DFT results

| Formula | Symmetry | Method | Vibrational entropy (50 K) [J/(mol K)] | Vibrational entropy (100 K) [J/(mol K)] | Vibrational entropy (200 K) [J/(mol K)] | Vibrational entropy (298 K) [J/(mol K)] | Vibrational entropy (600 K) [J/(mol K)] | Vibrational entropy (1000 K) [J/(mol K)] | lab value |
|---|---|---|---|---|---|---|---|---|---|
| Pt3Cs2O8 | #12 | DFT-r2SCAN | 46 | 109 | 218 | 309 | 506 | 663 | - |
| PdLaP | #194 | DFT-r2SCAN | 13.8 | 41.7 | 83.4 | 111.0 | 162.0 | 199.8 | - |
| Hf3GeO8 | #121 | DFT-r2SCAN | 16 | 56 | 145 | 223 | 398 | 542 | - |
| hcp Lu | - | DFT-r2SCAN | 9.0 | 22.3 | 38.4 | 48.1 | 65.4 | 78.1 | standard entropy = 12.19 cal/(mol K) (298.15 K, heat-capacity calorimetry) |